Simulation summary

CoCu2F9 [C2/m] / HSE06 / theoretical electronic band gap 2.80 eV
IrO2(100)/Ga2Se3(010), lattice match 2 / r2SCAN+rVV10 / closest atomic contact across the interface 1.84 Å / interfacial dipole energy 1.06 eV
SnPdCa2 [Amm2] / r2SCAN / elastic stiffness C11 38.6 GPa / elastic stiffness C12 31.0 GPa / elastic stiffness C13 46.4 GPa / elastic stiffness C22 64.0 GPa / elastic stiffness C23 28.5 GPa / elastic stiffness C33 75.6 GPa
CoCrF6 [R-3] / PBEsol (remark: not the ground state; without LO-TO splitting) / highest-frequency Γ mode without LO–TO splitting 523 1/cm
WMo5 [C2/m] / r2SCAN / unscreened Drude plasma energy 8.08 eV / lowest bulk plasmon energy 11.03 eV / opaque-surface solar absorptance α_sol 34 % / luminous transmittance T_lum for a 10 nm thin film 14 % / hyperbolic spectral bandwidth Δ(ħω) 0.00 eV / mean imaginary dielectric constant ε₂ due to interband transitions at wavelengths of 800 to 2500 nm 19
Y6Fe [Pnma] / r2SCAN / total magnetic moment per atom 0.00 μB/atom
SiC [P63mc], He migration by the interstitial mechanism, 4H, charge 0 / r2SCAN / migration barrier within the (0 0 1) plane 2.15 eV / upper bound on the 3D migration barrier 2.29 eV
CrMg2CaN4 [Pmn21], absolute temperature 600 K / r2SCAN / phononic part of the thermal conductivity 5.1 W m-1 K-1 / isotopically pure κ_ph 5.1 W m-1 K-1 / lattice thermal conductivity of a polycrystal with 100 nm grains 3.7 W m-1 K-1 / thermal diffusivity of the lattice 1.8 mm²/s / ρc_v 2.87 MJ/(m³ K) / heat-capacity-weighted relative anharmonic linewidth (% of phonon frequency) 2.9
NpV2O6 [C2/m] / r2SCAN+U / hole effective mass at 5 degrees from the crystallographic c direction 2.4 m₀ / hole mass along the b-axis 4.3 m₀ / hole effective mass m_h* at 5° from the (100) normal 5.0 m₀
ScY2N3 [P-3m1], nitrogen vacancy, Wyckoff position 2d (1/3, 2/3, 0.85), most favorable growth conditions for the defect / r2SCAN with HSE06 band edges (remark: further charges may be stable; Its formation energy is below zero at every Fermi level, so either the crystal takes up this defect in bulk, or a competing phase that would limit it isn't listed) / E_form at the VBM (q = +3) -3.03 eV / E_form at the VBM (q = +2) -2.75 eV
AuInO2 [R-3m] / r2SCAN / energy above hull (E_hull) 26 meV/atom / cohesive energy (E_coh) 4.05 eV atom⁻¹ / ρ_calc 9.67 g/cm³ / E_form (SOC) -1.160 eV atom⁻¹
Zn6MoZr [P4/mmm] / r2SCAN+rVV10 / D(E) averaged from about 0.2 eV below to about 0.2 eV above E_F 0.599 states/eV per atom
NbPt [Amm2] / HSE06 / lowest Γ-point phonon frequency excluding acoustic modes (imaginary reported as negative) 78.66 1/cm
Sn4AsSe3 [Pm-3m] / r2SCAN+rVV10 / atomic volume 25.8 A^3/atom
Ba2TeSe [R-3m], mobile electrons / HSE06+SOC / peak τ-scaled power factor σS²/τ at room temperature 10 ×10¹⁰ W/(m K² s) / peak τ-scaled power factor σS²/τ at 600 K 28 ×10¹⁰ W/(m K² s) / peak τ-scaled power factor σS²/τ at 900 K 51 ×10¹⁰ W/(m K² s)
Sc4ZnMgSe8 [F-43m], (001) plane strained biaxially by +1%, remaining dimensions unchanged / PBEsol / E(ε) − E(0) 1.811 meV/atom / average in-plane stress (tensile positive) 1.355 GPa